{"formula": "BiNO2F6", "sg": "Cmmm", "xc": "rev-vdW-DF2", "remark": "doubtful: two programs disagree under rev-vdW-DF2", "unit cell volume [Å³]": 284.6, "number of formula units Z": 2, "volume per atom [Å³]": 14.23}
{"formula": "MnCoAl2", "sg": "P4/mmm", "xc": "MACE-MPA-0 (machine-learned potential)", "cell volume [Å³]": 49.58, "number of atoms in the cell": 4}
{"formula": "FeCoNi", "sg": "P4/mmm", "xc": "MEAM (force field)", "cell volume (Z = 2) [Å³]": 67.99}
{"formula": "AuNiTe2", "sg": "R-3m", "xc": "r2SCAN", "conventional cell volume (hexagonal axes) [Å³]": 254.8, "number of atoms in the cell": 12, "volume per atom [Å³]": 21.23}
{"formula": "Al2GeSiO7", "sg": "Cm", "xc": "SevenNet-0 (machine-learned potential)", "volume of the unit cell (Z = 2) [Å³]": 236.9}
{"formula": "Sc2ZrCdB4", "sg": "P-6m2", "xc": "r2SCAN", "unit-cell volume [Å³]": 106.1, "number of formula units Z": 1}
{"formula": "ZrSi", "sg": "F-43m", "xc": "r²SCAN+rVV10", "volume of the unit cell (8 atoms) [Å³]": 224.6}
{"formula": "SrSn3Te3Se", "sg": "Amm2", "xc": "r2SCAN", "unit cell volume (Z = 2) [Å³]": 522.4}
{"formula": "Cd4SeTe3", "sg": "P3m1", "xc": "SCAN", "unit cell volume [Å³]": 265.8, "number of atoms in the cell": 8}
{"formula": "PbSe (lead monoselenide)", "sg": "I4/mmm", "xc": "r²SCAN+rVV10", "cell volume (8 atoms) [Å³]": 248.0}
{"formula": "TiNbAl", "sg": "P63/mmc", "xc": "r2SCAN", "cell volume (6 atoms) [Å³]": 100.2}
{"formula": "YbPd2Si", "sg": "Pnma", "xc": "PBEsol", "cell volume (Z = 4) [Å³]": 271.0}
{"formula": "RhPb2", "sg": "I4/mcm", "xc": "r2SCAN", "cell volume V [Å³]": 266.9, "number of formula units Z": 4}
{"formula": "tetragonal diplatinum silicide", "xc": "r2SCAN", "unit-cell volume (6 atoms) [Å³]": 92.69}
{"formula": "PbSe2", "sg": "P63mc", "xc": "optB86b-vdW", "unit-cell volume (6 atoms) [Å³]": 159.8, "volume per atom [Å³]": 26.63}
{"formula": "pyrochlore Lu2Mn2O7", "xc": "r2SCAN", "volume of the unit cell (88 atoms) [Å³]": 939.8}
{"formula": "RhPdAg4", "sg": "Pmmm", "xc": "PBEsol", "conventional cell volume [Å³]": 94.21, "number of atoms in the cell": 6, "volume per atom [Å³]": 15.70}
{"formula": "FeB-type titanium monosilicide", "xc": "r2SCAN", "cell volume [Å³]": 117.9, "number of formula units Z": 4, "volume per atom [Å³]": 14.74}
{"formula": "CuAg", "sg": "P-6m2", "xc": "r2SCAN", "volume of the conventional unit cell [Å³]": 29.16, "number of atoms in the cell": 2}
{"formula": "Cs4(O2)F3", "sg": "C2/c", "xc": "r²SCAN+rVV10", "unit cell volume (36 atoms) [Å³]": 892.4}
{"formula": "VSbO5", "sg": "C2/c", "xc": "HSE06", "unit cell volume [Å³]": 404.3, "number of formula units Z": 4}
{"formula": "Ru7Co", "sg": "Im-3m", "xc": "PBEsol", "remark": "doubtful", "unit-cell volume (16 atoms) [Å³]": 213.5}
{"formula": "LaAgIn3", "sg": "I4mm", "xc": "MACE-MPA-0 (machine-learned potential)", "unit cell volume [Å³]": 260.7, "number of formula units Z": 2}
{"formula": "HgZn3SeTe3", "sg": "Amm2", "xc": "LDA", "unit cell volume [Å³]": 440.4, "number of formula units Z": 2, "volume per atom [Å³]": 27.52}